DFT results

| Crystal | Symmetry | System | Method | Electronic heat capacity coefficient [mJ/(mol K²)] |
|---|---|---|---|---|
| intermetallic CoIn2 | I4/mcm | - | PBEsol+DMFT | 6.144 |
| intermetallic Fe6PtNi | Fm-3m | - | PBEsol+DMFT | 155.68 |
| ordered AgNiAs0.5P0.5 | P4mm | - | PBEsol+DMFT | 5.505 |
| CrNbCN | R3m | (11-20) facet, 6.1 Å film | PBEsol+DMFT | 14.032 |
| TaVSi2As2 | P4mm | - | PBEsol+DMFT | 3.318 |
| PtNb2S4Se2 | C2/m | 2D form, 1 layer | PBEsol+DMFT | 3.753 |
| Ca2Ti2As2OCl2 | I4/mmm | - | PBEsol+DMFT | 14.724 |
| intermetallic VIr | I41/amd | - | PBEsol+DMFT | 6.408 |
| rhodium cobalt phosphide (RhCoP) | P4/nmm | (100) facet, 8.8 Å film | PBEsol+DMFT | 9.798 |
| ZrPdGe | Cmc21 | - | PBEsol+DMFT | 2.250 |
| intermetallic Zr2IrCo | R-3m | - | PBEsol+DMFT | 17.508 |
| intermetallic Pt3Ir2Co5 | P3m1 | - | PBEsol+DMFT | 134.3 |
| intermetallic NbWPtAl5 | Pmm2 | - | PBEsol+DMFT | 7.040 |
| ZrScRu2Co4C2 | I4/mmm | - | PBEsol+DMFT | 29.84 |
| RuTeF | P3m1 | - | PBEsol+DMFT | 13.371 |
| platinum nickel germanide (Pt2Ni9Ge) | P4/mmm | - | PBEsol+DMFT | 101.87 |
| tungsten molybdenum oxide (WMo2O8) | P-3m1 | +3% biaxial strain in the (001) plane | PBEsol+DMFT | 11.98 |
| intermetallic Y3Ru2Ag | P4/mmm | - | PBEsol+DMFT | 7.248 |
| intermetallic TiAuAl | P63/mmc | (11-20) facet, 6.6 Å film | PBEsol+DMFT | 9.366 |
| Rb2RhF6 | P-3m1 | (11-20) surface, 8.8 Å film | PBEsol+DMFT | 36.774 |
| Mn2AlB2 MAB phase | Cmmm | +3% biaxial strain in the (001) plane | PBEsol+DMFT | 22.165 |
| ordered Zr0.5Ti0.5N | R-3m | - | PBEsol+DMFT | 2.056 |
| Sr3Ni | P6322 | - | PBEsol+DMFT | 1.920 |
| ordered Mo0.5W1.5Ta | P2/m | - | PBEsol+DMFT | 3.540 |